First-principles data

rigid-ion Morse (force field) predicts that the barium strontium titanium oxide BaSrTi$_2$O$_6$ (space group P4mm, no. 99) (remark: doubtful) has a cell volume V of 124.5 Å³ and a number of atoms in the cell of 10. DFT-LDA gives AlGaAs2 (space group P4/mmm) a cell volume V (4 atoms) of 73.29 Å³ and a volume per atom of 18.32 Å³. r2SCAN meta-GGA gives the strontium zinc oxide SrZn$_4$O$_5$ (space group P6$_3$mc, no. 186) a cell volume V (Z = 2) of 267.0 Å³ and a volume per atom of 13.35 Å³. PET-OMAD-S (machine-learned potential) predicts that Cs2AgBiBr6 (space group Fm-3m) has a cell volume V (40 atoms) of 1400 Å³. r2SCAN+rVV10 gives SrTe$_2$I (space group Cmcm, no. 63) a cell volume V of 545.6 Å³ and a number of atoms in the cell of 16. r2SCAN meta-GGA gives intermetallic Nb$_2$Al$_3$ (space group P4/m, no. 83) a cell volume V of 163.6 Å³ and a number of formula units Z of 2. PET-OMAD-S (machine-learned potential) predicts that SnSi$_3$Ge$_4$ (space group P3m1, no. 156) has a cell volume V of 183.3 Å³ and a number of atoms in the cell of 8. r2SCAN meta-GGA predicts that SiO$_2$ (space group I$\bar{4}$3m, no. 217) has a cell volume V (36 atoms) of 675.4 Å³. rev-vdW-DF2 predicts that K3NaH4 (space group Pm-3m) has a cell volume V of 163.5 Å³, a number of atoms in the cell of 8 and a volume per atom of 20.44 Å³. MACE-MPA-0 (machine-learned potential) predicts that theta-Al$_2$O$_3$ has a cell volume V of 193.1 Å³ and a number of formula units Z of 4. r2SCAN meta-GGA predicts that intermetallic SrMg$_3$In (space group P4/nmm, no. 129) has a cell volume V of 277.2 Å³ and a number of formula units Z of 2. DFT (PBEsol) predicts that Tl$_2$CrFI$_3$ (space group Immm, no. 71) has a cell volume V (14 atoms) of 417.1 Å³. rVV10 gives CdAsBr (space group P2$_1$/m, no. 11) a cell volume V of 175.9 Å³, a number of atoms in the cell of 6 and a volume per atom of 29.31 Å³. DFT (PBEsol) gives Ga$_4$N$_3$As (space group Cm, no. 8) a cell volume V (Z = 2) of 221.3 Å³ and a volume per atom of 13.83 Å³. rVV10 gives As2S3 (space group Pnma) a cell volume V of 453.2 Å³ and a number of atoms in the cell of 20. r2SCAN meta-GGA gives the silver copper indium sulfide AgCu$_2$InS$_4$ (space group I$\bar{4}$2m, no. 121) a cell volume V (Z = 2) of 328.6 Å³. Stillinger-Weber (force field) gives wurtzite CdS (space group P6$_3$mc, no. 186) a cell volume V of 99.33 Å³ and a number of formula units Z of 2. DFT (PBEsol) gives intermetallic BaMgGa$_3$ (space group F222, no. 22) (remark: doubtful: it relaxed to a cell whose proportions differ from the given one's by over 8%) a cell volume V (20 atoms) of 460.3 Å³. PET-MAD-S 1.6 (machine-learned potential) gives the rhodium fluoride RhF$_3$ (space group R$\bar{3}$c, no. 167) a cell volume V (hexagonal axes) of 281.6 Å³ and a number of atoms in the cell of 24. r2SCAN meta-GGA predicts that ilmenite-type CaPbO3 (space group R-3) has a cell volume V (hexagonal axes, Z = 6) of 433.7 Å³. r2SCAN+rVV10 gives the lutetium telluride LuTe (space group P6$_3$/mmc, no. 194) a cell volume V of 108.6 Å³, a number of formula units Z of 2 and a volume per atom of 27.14 Å³. RPBE gives the barium strontium zirconium oxide BaSrZr$_2$O$_6$ (space group Amm2, no. 38) a cell volume V of 303.2 Å³, a number of atoms in the cell of 20 and a volume per atom of 15.16 Å³. PET-OMAD-S+D3(BJ) (machine-learned potential) predicts that ZnGeN2 (space group R-3m) has a cell volume V (hexagonal axes) of 111.1 Å³, a number of atoms in the cell of 12 and a volume per atom of 9.257 Å³. r2SCAN+rVV10 predicts that FeIr4In3 (space group P4/mmm) has a cell volume V (8 atoms) of 126.5 Å³ and a volume per atom of 15.81 Å³.